Simulation summary

| Formula | Space group | Method | Cell volume (60 atoms) [Å³] | Volume per atom [Å³] |
|---|---|---|---|---|
| Ge1 Ni6 O8 | Fm3̄m | r2SCAN+U | 581.4 | 9.690 |